Simulation summary

HSE06 predicts that monoclinic Ba2N2H (C2/c) has a unit-cell volume of 416.0 Å³ and a number of atoms in the cell of 20.
r²SCAN predicts that tetragonal LiYSiO4 (I-4) has a unit-cell volume of 152.6 Å³ and a number of formula units Z of 2.
optB88-vdW predicts that orthorhombic PbZn2Te3 (Imm2) has a unit-cell volume of 414.6 Å³, a number of atoms in the cell of 12 and a volume per atom of 34.55 Å³.
r²SCAN gives tetragonal Na2Ga (I4/mcm) a unit-cell volume of 323.5 Å³ and a number of atoms in the cell of 12.